[hybrid DFT (HSE06)] Hg2PoTe in P4/mmm, +2% uniaxial strain along [110] (remark: without LO-TO splitting): highest-frequency Γ mode without LO–TO splitting = 103 cm⁻¹
[r2SCAN+rVV10] tetragonal K3TlBr4 in I4/mmm: VB1–VB2 splitting = 1.41 eV
[DFT-LDA] rhombohedral Mg2Pb3S3Se2 in R-3m, (10-10) plane strained biaxially by +2%: ΔE vs. the undeformed cell = 6.058 meV/atom, ⟨σ∥⟩ (tension positive) = 2.139 GPa
[DFT (r2SCAN)] tetragonal Ba2Ir3PtSn4 in P-4m2: ρ × λ (worst axis) = 69.0 ×10⁻¹⁶ Ω m²